Computed values

Crystal & Symmetry & Theory & Result \\
\hline
Nd$_{2}$Co$_{3}$Al$_{9}$ & No. 63 & r2SCAN meta-GGA & elastic constant (C44) 83.1 GPa; elastic constant (C55) 90.5 GPa; elastic constant (C66) 71.7 GPa \\
Mn$_{2}$Zn$_{6}$Ga & No. 69 & r2SCAN meta-GGA & elastic constant (C44) 54.4 GPa; elastic constant (C55) 64.1 GPa; elastic constant (C66) 53.1 GPa \\
C6H6CdCl2N4 & P21/c & r2SCAN+rVV10 & elastic constant (C46) 1.0 GPa \\
Rb$_{2}$CuCl$_{3}$ & No. 62 & r2SCAN+rVV10 & elastic constant (C44) 11.5 GPa; elastic constant (C55) 14.3 GPa; elastic constant (C66) 9.6 GPa \\